Calculated properties

We ran r2SCAN+U on Ba2Fe3O6(O2) (space group No. 5) and found that its average volume per atom is 18.7 Å³ per atom.
When gadolinium-155 Mössbauer spectra of Gd5Ge3C (space group No. 193) is calculated with r²SCAN, the average isomer shift relative to the SmPd3 source is 0.38 mm/s.